First-principles data

[GGA-PBEsol] NiCo2Ge2 (P4/mbm): unit-cell volume = 118.0 Å³, number of atoms in the cell = 10
[GGA-PBEsol] Sc2InN3 (I4/mmm): volume of the conventional unit cell (12 atoms) = 140.3 Å³, volume per atom = 11.69 Å³
[MS1] A-type yttrium oxide (P-3m1): cell volume V = 68.30 Å³, number of formula units Z = 1
[r²SCANh] α-Bi2O2(SeO3): unit cell volume = 1031 Å³, number of formula units Z = 8
[r²SCAN] Ti14W4B4C17 (R-3m): unit cell volume (hexagonal axes) = 1157 Å³, number of formula units Z = 3, volume per atom = 9.890 Å³
[r²SCAN] BaSb2Te2S2 (P-1): unit cell volume (Z = 2) = 486.4 Å³
[PET-MAD-S 1.6 (machine-learned potential)] BaMgNH (P63mc): volume of the unit cell (8 atoms) = 141.4 Å³
[r²SCAN] TaNbRu2 (P4/mmm): cell volume V = 63.44 Å³, number of formula units Z = 1, volume per atom = 15.86 Å³
[r²SCAN+rVV10] PdZrF8 (Pc): unit cell volume = 960.8 Å³, number of atoms in the cell = 80, volume per atom = 12.01 Å³
[r²SCAN+rVV10] C22H12Br4FeO2S16 (P1): conventional cell volume (Z = 1) = 890.3 Å³
[r²SCAN+rVV10] La2GeBr2 (R-3m): volume of the unit cell (hexagonal axes, Z = 3) = 501.0 Å³
[PET-MAD-S 1.6+D3(BJ) (machine-learned potential)] Bi4SeS2Te3 (Pm): unit cell volume = 609.7 Å³, number of atoms in the cell = 20
[r²SCAN+rVV10] Al5As3S3 (Pna21): cell volume = 994.4 Å³, number of atoms in the cell = 44
[r²SCAN] α-manganese(III) oxide (Pbca): unit-cell volume = 838.4 Å³, number of atoms in the cell = 80
[r²SCAN] NaCdBi (F-43m): volume of the conventional unit cell (Z = 4) = 345.1 Å³
[r²SCAN] Mn7GeN2 (P4/mmm): unit-cell volume = 126.5 Å³, number of atoms in the cell = 10, volume per atom = 12.65 Å³